Computed values

compound & space group & system & method & result \\
\hline
CaPd$_2$Ge$_2$ & No. 139 & - & SCAN & electronic DOS in a window of about ±0.2 eV centered on the Fermi energy 0.486 states/eV per atom \\
Hf$_2$TiS$_6$ & No. 12 & ultrathin sheet, 1 ML & DFT (PBE) & calculated minimum direct band gap 0.674 eV \\